Computed values

1. U2AuSb4 (P-4m2): r2SCAN+rVV10 average U Bader charge 1.52 e, average Au Bader charge -0.96 e, average Sb Bader charge -0.52 e